First-principles data

Calculations on orthorhombic Hf4Fe4Ir2Rh2Al3In (#42) with rev-vdW-DF2 yield a mean density of states in a window of roughly ±0.4 eV centred on EF of 0.303 states/eV per atom.
With LDA, we obtain for hexagonal MgY2N (#194) a mean density of states in a window of roughly ±0.4 eV centred on EF of 0.844 states/eV per atom.
Calculations on a neutral Ru vacancy in LaRuGe (P4/nmm) (24-atom cell) with r²SCAN+SOC yield a mean density of states in a window of roughly ±0.4 eV centred on EF of 0.713 states/eV per atom.
With r²SCAN, we obtain for a neutral Zr vacancy defect (Vac_Zr) (11-fold site) in trigonal Zr2Ge (#157) (supercell of 27 atoms) a mean density of states in a window of roughly ±0.4 eV centred on EF of 0.730 states/eV per atom.
With GGA-PBEsol, we obtain for a neutral Si-on-Ni antisite (site 3 of 5) in FeNi14Si (P4/mmm) (32-atom cell) a mean density of states in a window of roughly ±0.4 eV centred on EF of 1.289 states/eV per atom, a spin polarization near EF of -32.99 %, a cell spin magnetic moment of 14.49 Bohr magnetons and a maximum local spin moment of 2.721 Bohr magnetons.
With BEEF-vdW, we obtain for vanadium substituting for Ta in hexagonal TaNb2AlB8 (#191) (substituted fraction x = 1/4) a mean density of states in a window of roughly ±0.4 eV centred on EF of 0.277 states/eV per atom.
Calculations on hexagonal YRh2Zn3 (#191) with r²SCAN yield a mean density of states in a window of roughly ±0.4 eV centred on EF of 0.572 states/eV per atom.
Calculations on a neutral O interstitial in Co9B2Ge4 (I-42m) (30-atom cell) with HISS yield a mean density of states in a window of roughly ±0.4 eV centred on EF of 0.134 states/eV per atom, a spin polarization near EF of 40.94 %, a cell spin magnetic moment of 20.01 Bohr magnetons and a maximum local spin moment of 1.754 Bohr magnetons.
Calculations on a neutral Sc vacancy defect (Vac_Sc) in tetragonal Sc2Pt2In (#127) (supercell of 30 atoms) with HISS yield a mean density of states in a window of roughly ±0.4 eV centred on EF of 0.445 states/eV per atom.
Calculations on Nb2Co2Cu (P4/mbm) with SOGGA yield a mean density of states in a window of roughly ±0.4 eV centred on EF of 0.859 states/eV per atom.
Calculations on orthorhombic Ba2CuGa3Al4 (#21) with HSE06 yield a mean density of states in a window of roughly ±0.4 eV centred on EF of 0.290 states/eV per atom.
Calculations on triclinic Ta2NbRu3Ni3Cu3 (#2) with HSE06 yield a mean density of states in a window of roughly ±0.4 eV centred on EF of 0.219 states/eV per atom and an excess enthalpy over a mechanical mixture of Pmmm NbRuNiCu and Pmmm TaRuNiCu of 0.085 meV atom⁻¹.